Simulation summary

With DFT (r2SCAN), we obtain for Ni₂MnIn [I4/mmm] a cell volume of 109.6 Å³ and a number of formula units Z of 2.
With DFT (r2SCAN), we obtain for MoAl₂ [P6₂22] a unit cell volume (Z = 3) of 136.8 Å³.
Calculations on In2SnO4 [Ama2] with DFT (r2SCAN) yield a unit cell volume of 517.7 Å³ and a number of atoms in the cell of 28.
With r²SCAN+U, we obtain for CaCoF₄ [C2/c] a unit cell volume (Z = 4) of 296.6 Å³.
With SevenNet-0 (machine-learned potential), we obtain for Sc₂BiAlO₆ [R3] a unit cell volume (hexagonal axes) of 354.3 Å³, a number of atoms in the cell of 30 and a volume per atom of 11.81 Å³.
With DFT (PBEsol), we obtain for ZrNbFe₂P₂ [Pmn2₁] a unit cell volume (Z = 2) of 155.5 Å³.
Calculations on TiAl3-type Pd3In [I4/mmm] with vdW-DF yield a cell volume (Z = 2) of 139.9 Å³.
With DFT (r2SCAN), we obtain for NiAu₃InBi [P3m1] a unit cell volume (Z = 1) of 120.4 Å³ and a volume per atom of 20.07 Å³.
Calculations on Ni₃GaN [Pm3̄m] with MACE-MPA-0 (machine-learned potential) yield a unit-cell volume (Z = 1) of 54.53 Å³ and a volume per atom of 10.91 Å³.
With DFT (PBEsol), we obtain for CoIrAl₂ [P4/mmm] a conventional cell volume of 49.45 Å³ and a number of atoms in the cell of 4.
Calculations on demicheleite-(Cl) (bismuth sulfochloride) with PET-MAD-S 1.6+D3(BJ) (machine-learned potential) yield a cell volume of 309.1 Å³ and a number of formula units Z of 4.
With DFT (PBEsol), we obtain for AuAlSe₂ [P2/c] a volume of the unit cell of 172.2 Å³, a number of atoms in the cell of 8 and a volume per atom of 21.52 Å³.
With hybrid DFT (HSE06), we obtain for AuCuHgGeS4 [I-4] a unit cell volume of 342.3 Å³ and a number of formula units Z of 2.
With DFT (r2SCAN), we obtain for AlN [F-43m] a volume of the conventional unit cell (Z = 4) of 83.32 Å³.
Calculations on Rb2TlSb3 [R3m] with r²SCAN+rVV10 yield a volume of the conventional unit cell (hexagonal axes) of 661.0 Å³ and a number of formula units Z of 3.
With DFT (PBEsol), we obtain for Lu4SiAsSe2 [I-4m2] a cell volume of 350.1 Å³ and a number of formula units Z of 2.